DFT results

Cs2AuSbCl6 (space group I4/mmm) was studied in DFT (r2SCAN), where its cell volume V equals 626.8 Å³ and its number of atoms in the cell equals 20. Co$_{14}$Al (space group No. 136) was studied in DFT (r2SCAN), where its unit-cell volume (30 atoms) equals 330.6 Å³. Within DFT (r2SCAN), ZrPd$_{5}$Ge (space group No. 123) is found to have a unit cell volume (7 atoms) of 112.9 Å³ and a volume per atom of 16.13 Å³. Within DFT (r2SCAN), LiSrPd (space group P63/mmc) is found to have a unit-cell volume of 144.5 Å³ and a number of formula units Z of 2.